MgHgPb2P4 (space group No. 82) was studied in vdW-DF3-opt1, where its unit cell volume (16 atoms) equals 428.2 Å³ and its volume per atom equals 26.76 Å³.

Within r2SCAN, RaAg2SnSe4 (space group No. 23) is found to have a unit cell volume of 475.1 Å³, a number of formula units Z of 2 and a volume per atom of 29.69 Å³.